Calculated properties

With MACE-MPA-0 (machine-learned potential), we obtain for cubic SbRuO3 (Pm-3m) an aggregate compressional wave velocity V_P of 5.624 km/s, a polycrystalline transverse sound velocity of 1.720 km/s and a Debye temperature from elastic constants of 251.6 K. With r²SCAN, we obtain for monoclinic Mo2Rh3Pt3 (Pm) an ε″ (interband, 3 eV) of 30 and an ε″ (interband, 5 eV) of 8.3. With r²SCAN, we obtain for triclinic C14H32MgN10O16 (P-1) a band gap E_g neglecting spin-orbit coupling (r2SCAN) of 2.00 eV. With r²SCAN, we obtain for monoclinic Ag2PdO2 (C2/m) a calculated minimum direct band gap of 1.06 eV. With r2SCAN+U+rVV10, we obtain for monoclinic TlMn2In2Cl7 (C2/m) a Mn–Cl nearest-neighbor distance of 2.48 angstrom, an In–Cl nearest-neighbor distance of 3.06 angstrom and a Tl–Cl nearest-neighbor distance of 3.48 angstrom. With r2SCAN with HSE06 band edges, we obtain for a substitutional C impurity at the O site in hexagonal KMgP3O9 (P-6c2) (at fractional coordinates (0.07, 0.41, 0.12), position 12l) an ε(3+/2+) − E_v of 0.85 eV, an E_c − ε(3+/2+) of 6.16 eV, an E_c − ε(2+/+) of 5.79 eV, an ε(+/0) − E_v of 2.50 eV and an E_c − ε(+/0) of 4.52 eV. Calculations on trigonal SrTi(AsO4)2 (P-3) with r²SCAN yield a Ti NQCC (absolute value) of 8.93 MHz, a frequency of the uppermost Ti NQR line of 1.91 MHz, a V_zz(As) of -7.78 ×10²¹ V/m², an asymmetry parameter η of the As EFG tensor of 0.00, an As NQCC (absolute value) of 58.5 MHz and a frequency of the uppermost As NQR line of 29.2 MHz. Calculations on orthorhombic Ba2Cu3As4 (Ibam) with r²SCAN yield an avg. Bader vol. (Ba) of 26.0 Å³, an avg. Bader vol. (Cu) of 14.6 Å³ and an avg. Bader vol. (As) of 26.0 Å³. Calculations on Hf6Fe5Rh (Immm) with r²SCAN yield a DOS at the Fermi level (SOC included) of 0.41 per eV per atom and an E_coh (SOC) of 5.65 eV/atom. Calculations on Sc2Zn3Ga2 (C2/m) with r²SCAN yield a σ_abs/V for a small spherical nanoparticle in water at λ = 400–700 nm of 14 μm²/μm³ and a σ_abs/V for a small spherical nanoparticle in water at λ = 700–1350 nm of 5.8 μm²/μm³. Calculations on K2BiGaI6 (R3) with r2SCAN+rVV10 yield a 3p-projected electron count per K site in the occupied bands of 6.0, a centroid of the occupied K 3p PDOS (E_VBM = 0) of -14.03 eV, a 6s-projected electron count per Bi site in the occupied bands of 2.0, a centroid of the occupied Bi 6s PDOS (E_VBM = 0) of -11.21 eV, a 6p-projected electron count per Bi site in the occupied bands of 2.3 and a 4s-projected electron count per Ga site in the occupied bands of 1.9. With r²SCAN, we obtain for tetragonal VCuAl2 (P4/mmm) an average interband dielectric loss factor ε″ over the 800–2500 nm band of 29. Calculations on tetragonal NbRhZn (I4mm) with GGA-PBEsol yield a lowest Γ-point phonon frequency excluding acoustic modes (imaginary reported as negative) of 168.8 cm^-1. Calculations on electrons in YInS2 (R3m) with r2SCAN + spin-orbit coupling (remark: The undoped crystal's own electrons and holes change the coefficient by 10 μV/K or more up to 10¹⁸ per cm³ at 900 K, and the second set's often at heavier doping and lower temperature too. Those values hang on the gap, and on giving electrons and holes the same relaxation time. r2SCAN usually makes a gap too narrow. HSE06 gives these bands a gap of 1.46 eV) yield a Seebeck coefficient S at T = 300 K and doping concentration 1e+18 cm⁻³ of -552 μV K⁻¹, a Seebeck coefficient S at T = 300 K and doping concentration 1e+19 cm⁻³ of -355 μV K⁻¹, a Seebeck coefficient S at T = 300 K and doping concentration 1e+20 cm⁻³ of -178 μV K⁻¹ and a Seebeck coefficient S at T = 300 K and doping concentration 1e+21 cm⁻³ of -88 μV K⁻¹. Calculations on monoclinic Al7O10 (C2/m) with r²SCAN yield a bulk modulus of 142 GPa. Calculations on trigonal Hg3Cd3Sb2Br6 (P-3m1) with r2SCAN+rVV10 yield an E_form of -0.63 eV/atom. With strained cells' levels (r2SCAN, without spin-orbit coupling), we obtain for rhombohedral CsNaSn2Sb2 (R3m) an electron deformation potential of 1.5 eV. With r2SCAN+rVV10, we obtain for the 121Sb Mössbauer effect in monoclinic La8Si3Sb3 (C2) an average isomer shift relative to InSb of 1.19 mm/s. Calculations on monoclinic V2OH2F2 (C2/c) with GGA-PBEsol yield a cell volume per atom of 10.7 Å3/atom. Calculations on orthorhombic Mg5Au2Sn2 (Cmce) with r²SCAN yield an E_form of -0.32 eV/atom. With r²SCAN, we obtain for orthorhombic Ba4PdSi3 (Pmm2) a Ba 5d PDOS at E_F (states/eV/Ba atom) of 0.55, a Pd 4d PDOS at E_F (states/eV/Pd atom) of 0.18 and a Si 3p PDOS at E_F (states/eV/Si atom) of 0.22. With r2SCAN+rVV10, we obtain for rhombohedral HfSTe (R-3m) (at a pressure of 6 GPa) a cell volume per atom of 23.5 Å3/atom. With r²SCAN, we obtain for orthorhombic Rh2SiSb (Pmn2_1) a reflectivity for light of wavelength 450 nm of 49 %, a reflectivity for light of wavelength 550 nm of 49 %, a reflectivity for light of wavelength 633 nm of 50 % and a reflectivity for light of wavelength 650 nm of 50 %. With GGA-PBEsol, we obtain for cubic MoFeIrGe (F-43m) (remark: not the ground state) a lowest Γ-point phonon frequency excluding acoustic modes (imaginary reported as negative) of 149.4 cm^-1. Calculations on orthorhombic Ba3Cu2O5 (Immm) with r²SCAN yield a magnetic moment of 0.00 Bohr magnetons per atom. Calculations on monoclinic NaCaBe2(BO3)2F (Cc) with r²SCAN yield a Ca NQCC (absolute value) of 3.09 MHz, a frequency of the uppermost Ca NQR line of 0.658 MHz, a V_zz(F) of 7.74 ×10²¹ V/m² and an asymmetry parameter η of the F EFG tensor of 0.02. Calculations on monoclinic Sr2In3PaSe6 (C2/m) with r2SCAN+rVV10 yield an avg. Bader vol. (Sr) of 19.6 Å³, an avg. Bader vol. (In) of 29.9 Å³, an avg. Bader vol. (Pa) of 20.3 Å³ and an avg. Bader vol. (Se) of 35.9 Å³. With r²SCAN, we obtain for Sr2WO5 (Cmcm) a W–O nearest-neighbor distance of 1.85 angstrom and a Sr–O nearest-neighbor distance of 2.37 angstrom. With HSE, we obtain for orthorhombic Rb2PbTe2 (Ibam) (remark: doubtful) a m_e* of 0.91 m_e. With r²SCAN, we obtain for α-GaPO4 (P3_121) (calculated at 300 K) an upper cut-off frequency enclosing 50% of the integrated spectral thermal conductivity κ(ω) of 49 cm^-1 and an upper cut-off frequency enclosing 90% of the integrated spectral thermal conductivity κ(ω) of 121 cm^-1. With MS0, we obtain for hexagonal SrAg2Ga3 (P6/mmm) a cell volume per atom of 20.1 Å3/atom. Calculations on orthorhombic CsTl4Cl5 (Immm) with r2SCAN+rVV10 yield an effective mass of holes in the b direction of 0.58 m_e, a hole effective mass along a of 0.66 m_e and a m_h* along c of 7.4 m_e.